Calculated properties

Compound, Space group, Functional, Result
monoclinic Fe1 P1 Zr2, P2₁/m, r2SCAN meta-GGA, energy above hull (E_hull) 124 meV atom⁻¹; cohesive energy 5.68 eV atom⁻¹; electronic density of states at the Fermi level N(EF) 0.52 per eV per atom; unrenormalised electronic heat capacity coefficient 4.88 mJ/(mol K²); mass density 6.52 g/cm³
monoclinic P1 S2 Sb1 Y4, P2/m, r2SCAN meta-GGA, energy above hull (E_hull) 65 meV atom⁻¹; cohesive energy 5.47 eV atom⁻¹; electronic density of states at the Fermi level N(EF) 0.35 per eV per atom; unrenormalised electronic heat capacity coefficient 6.56 mJ/(mol K²); mass density 5.00 g/cm³; formation energy per atom including spin-orbit coupling -1.931 eV atom⁻¹